DFT results

r2SCAN+rVV10 predicts that HfO2-MgO glass (molar ratio 50:50) (remark: a learned potential made the glass) has a cv (harmonic, 500 K) of 0.443 J/g·K and a cv (harmonic, 600 K) of 0.458 J/g·K.
r²SCAN gives Sr2AsCl (R-3m) a bulk modulus K of 31 GPa.
r2SCAN+U predicts that FeTiO3 (P1) has a net spin moment of 0.00 μB/atom.
r²SCAN predicts that ScZr3Co2 (Cmme, no. 67) has a bulk modulus K of 102 GPa.
r2SCAN+rVV10 predicts that single-layer MoSe2/Pd(110) has an energy per unit area to separate the interface into unrelaxed slabs of 1.41 J m-2, an interlayer distance of 2.23 angstrom, a WF of the contact of 4.82 eV and a VL shift on addition of the two-dimensional layer of -0.0862 eV.
CAM-B3LYP gives La2ZrS5 (Pnma, no. 62) (using the r²SCAN-relaxed structure) a calculated band gap Eg of 4.65 eV.
r²SCAN predicts that the (0001) surface of NbMnGe (P-62m) (ending in Mn3Ge2 over Nb3Ge) has a work function φ of 4.19 eV.
PBEsol gives A-site-ordered perovskite SrCu3Sn4O12 a net spin moment of 0.15 μB/atom.